{"compound": "Al7P2As3N2", "space_group": "R3m, #160", "method": "r²SCAN", "lowest optical-branch frequency at the BZ center (negative for an imaginary mode) [cm-1]": 48.06}
{"compound": "MgRh2In", "space_group": "Fm-3m, #225", "method": "GGA-PBEsol", "lowest optical-branch frequency at the BZ center (negative for an imaginary mode) [cm-1]": 166.3}
{"compound": "SnVAsO6", "space_group": "P312, #149", "method": "HSE", "remark": "not the ground state", "lowest optical-branch frequency at the BZ center (negative for an imaginary mode) [cm-1]": 187.7}
{"compound": "AgKH2", "space_group": "R3m", "method": "MACE-MPA-0+D3(BJ) (machine-learned potential)", "lowest optical-branch frequency at the BZ center (negative for an imaginary mode) [cm-1]": -485.3}
{"compound": "CsRbLi4I6", "space_group": "C2/m, #12", "method": "r²SCAN", "lowest optical-branch frequency at the BZ center (negative for an imaginary mode) [cm-1]": -80.02, "mean clamped-ion dielectric constant": 3.152, "polarization-averaged long-wavelength refractive index": 1.775}
{"compound": "CoSn2 (cobalt distannide)", "space_group": "I4/mcm, #140", "method": "CHGNet 0.3.0 (machine-learned potential)", "lowest optical-branch frequency at the BZ center (negative for an imaginary mode) [cm-1]": 14.05}
{"compound": "ordered Mg0.5Hg0.5Se", "space_group": "P3m1, #156", "method": "SOGGA11", "lowest optical-branch frequency at the BZ center (negative for an imaginary mode) [cm-1]": 26.85}
{"compound": "Y2Sc3In2N7", "space_group": "R3m, #160", "system": "biaxially strained by -4.5% in the (0001) plane", "method": "PET-OMat-S (machine-learned potential)", "lowest optical-branch frequency at the BZ center (negative for an imaginary mode) [cm-1]": 63.27}